Simulation summary

Zn2PbSiSbP3 [P1] / PBEsol / cell volume: 183.1 Å³ / number of formula units Z: 1
In5AgCu [I4mm] / PBEsol / cell volume (Z = 2): 298.5 Å³
TiAu$_{4}$ [I4/m] / PBEsol / cell volume (Z = 2): 165.2 Å³
SiGe$_{2}$Sb$_{3}$Te$_{9}$ [Cm] / rev-vdW-DF2 / cell volume (Z = 2): 893.5 Å³
Zr$_{8}$SnSi$_{7}$O$_{32}$ [I$\bar{4}$] / r2SCAN / cell volume: 968.6 Å³ / number of formula units Z: 2 / volume per atom: 10.09 Å³
Ca2RhPdZn [Cm] / SevenNet-0 (machine-learned potential) / cell volume: 213.5 Å³ / number of atoms in the cell: 10
orthorhombic tridymite (SiO$_{2}$) [C222$_{1}$] / rigid-ion Morse (force field) / cell volume (24 atoms): 364.9 Å³ / volume per atom: 15.20 Å³
Li$_{2}$TlPO$_{4}$ [I$\bar{4}$2m] / r2SCAN / cell volume (16 atoms): 199.9 Å³
Sc$_{2}$AlInN$_{4}$ [Cm] / PET-OMat-S (machine-learned potential) / cell volume: 178.6 Å³ / number of formula units Z: 2 / volume per atom: 11.16 Å³
ordered CoNiGe$_{0.5}$Si$_{0.5}$ [P4mm] / HSE06 (remark: doubtful) / cell volume (6 atoms): 72.94 Å³
KCu$_{2}$S$_{2}$ [I4/mmm] / r2SCAN / cell volume (Z = 2): 192.0 Å³ / volume per atom: 19.20 Å³
Hf$_{3}$SnO$_{8}$ [Amm2] / PBEsol / cell volume (Z = 2): 263.8 Å³
Sc$_{2}$Hg$_{2}$O [Fd$\bar{3}$m] / PBEsol / cell volume (40 atoms): 771.6 Å³
Ni$_{2}$CuGe$_{4}$ [R$\bar{3}$m] / r2SCAN / cell volume (hexagonal axes): 309.9 Å³ / number of formula units Z: 3 / volume per atom: 14.76 Å³
CsCl-type CaTl [Pm-3m] / PBE / cell volume (Z = 1): 59.87 Å³
PbCd5Te6 [R3] / PBEsol+D3(BJ) / cell volume (hexagonal axes, Z = 3): 1254 Å³ / volume per atom: 34.84 Å³
NiAg$_{4}$ [Immm] / r2SCAN+rVV10 / cell volume: 155.7 Å³ / number of atoms in the cell: 10 / volume per atom: 15.57 Å³
Li$_{2}$BaTe$_{2}$ [P$\bar{3}$m1] / HSEsol / cell volume (Z = 1): 151.8 Å³
Ba$_{2}$Zn$_{2}$Sn [C2/c] / PET-OMAD-S (machine-learned potential) / cell volume: 581.8 Å³ / number of formula units Z: 4
PdNiBi$_{2}$ [P$\bar{3}$m1] / MACE-MPA-0 (machine-learned potential) / cell volume: 85.71 Å³ / number of formula units Z: 1 / volume per atom: 21.43 Å³
HfFe4P2 [P42/mnm] / r2SCAN / cell volume (Z = 2): 177.1 Å³
Na$_{4}$Co$_{7}$O$_{16}$ [P2$_{1}$] / PBEsol / cell volume (54 atoms): 580.0 Å³
YAl$_{3}$Ga$_{2}$N$_{6}$ [P3m1] / PET-MAD-S 1.6 (machine-learned potential) / cell volume: 115.7 Å³ / number of formula units Z: 1
GdPd [Cmcm] / PBE / cell volume (Z = 4): 186.9 Å³ / volume per atom: 23.36 Å³
NaBaCdAs$_{2}$ [C2/m] / r2SCAN+rVV10 / cell volume (20 atoms): 551.6 Å³ / volume per atom: 27.58 Å³
Sn$_{3}$GeS$_{2}$Se$_{6}$ [Pm] / rVV10 / cell volume: 303.5 Å³ / number of formula units Z: 1
ZnSiS$_{3}$ [R3c] / PET-OMat-S (machine-learned potential) / cell volume (hexagonal axes, 30 atoms): 519.3 Å³ / volume per atom: 17.31 Å³
Cs$_{2}$PdHgI$_{6}$ [I4/mmm] / PBE / cell volume (20 atoms): 897.8 Å³
SnP [P2/m] / r2SCAN+rVV10 / cell volume (8 atoms): 202.9 Å³
antiperovskite Sc3InN [Pm-3m] / PBE / cell volume (Z = 1): 89.22 Å³
Sn$_{2}$NbSiS$_{6}$ [P2$_{1}$] / r2SCAN+rVV10 / cell volume: 942.0 Å³ / number of formula units Z: 4
SrCu2O3 [Cmmm] / r2SCAN / cell volume: 158.3 Å³ / number of atoms in the cell: 12